Calculated properties

Mn2FeAsO8 (space group Immm, No. 71) was studied in r2SCAN+U, where its volume of the unit cell (24 atoms) equals 228.5 Å³ and its volume per atom equals 9.520 Å³. Within PBEsol, Ag2CuIn9 (space group C2/m, No. 12) is found to have a unit cell volume of 544.9 Å³ and a number of atoms in the cell of 24. Within PBEsol, SnPtO4 (space group I41md) is found to have a cell volume V (24 atoms) of 275.3 Å³. RbK3In4Pb2Sn2 (space group I4mm) was studied in MACE-MPA-0 (machine-learned potential), where its conventional cell volume equals 875.8 Å³ and its number of formula units Z equals 2. Within PBE, CoNi2Si6 (space group P-3m1, No. 164) is found to have a conventional cell volume of 118.0 Å³, a number of atoms in the cell of 9 and a volume per atom of 13.11 Å³. Hg2Sb2O5 (space group P-3m1) was studied in rev-vdW-DF2, where its cell volume equals 137.0 Å³ and its number of atoms in the cell equals 9. Within r2SCAN+rVV10, Fr3AlCl6 (space group C2/m, No. 12) is found to have a unit-cell volume (40 atoms) of 1340 Å³. Within GFN1-xTB (tight binding), Al3P2As (space group P3m1, No. 156) is found to have a unit cell volume (6 atoms) of 128.7 Å³. Within r2SCAN+rVV10, Y3C3SCl (space group C2/m) is found to have a unit cell volume (32 atoms) of 571.5 Å³. MgPt2In (space group P4/mmm, No. 123) was studied in PBEsol, where its volume of the unit cell (4 atoms) equals 65.13 Å³. GaAl4N2As3 (space group R3m) was studied in PBEsol, where its unit-cell volume (hexagonal axes) equals 529.1 Å³ and its number of formula units Z equals 3. YIr2In7 (space group I4/mmm, No. 139) was studied in r2SCAN, where its unit cell volume equals 452.0 Å³ and its number of formula units Z equals 2. Within PBEsol, Pd2PtSn (space group P4/mmm, No. 123) is found to have a unit-cell volume of 63.20 Å³ and a number of formula units Z of 1. ordered MoS0.25Se1.5Te0.25 (space group Pm, No. 6) was studied in GFN1-xTB (tight binding) (remark: doubtful: it relaxed to a cell whose proportions differ from the given one's by over 8%), where its unit-cell volume (12 atoms) equals 238.0 Å³ and its volume per atom equals 19.83 Å³. La2TaNb3Ru6 (space group I4mm, No. 107) was studied in HSE03, where its unit cell volume equals 431.4 Å³ and its number of formula units Z equals 2. Within PET-OMat-S (machine-learned potential), TaSnS8 (space group P422, No. 89) is found to have a unit cell volume (Z = 1) of 223.1 Å³ and a volume per atom of 22.31 Å³.